DFT results

AuBi2CuSr4 [P4/mmm]
functional: r²SCAN
unit cell volume: 251.7 Å³
number of atoms in the cell: 8

Ba2Hf3O9Sr [Cmmm]
functional: r²SCAN
unit cell volume: 427.0 Å³
number of formula units Z: 2
volume per atom: 14.23 Å³

Dion–Jacobson layered perovskite Ba2CsNb3O10
functional: r²SCAN
unit cell volume: 249.6 Å³
number of formula units Z: 1

AlSc6InN8 [C2/m]
functional: SevenNet-0 (machine-learned potential)
cell volume: 362.0 Å³
number of formula units Z: 2

NbV [Pm-3m]
functional: GGA-PBEsol
conventional cell volume (2 atoms): 30.59 Å³

MgO6Ti3 [R3]
functional: r²SCAN
unit cell volume (hexagonal axes, 30 atoms): 308.7 Å³

BaBi3 [Pm-3m]
functional: LDA
unit cell volume (4 atoms): 126.5 Å³

Co3Ni2Pt6Rh [I4/mmm]
functional: r²SCAN
remark: doubtful
unit cell volume (24 atoms): 325.6 Å³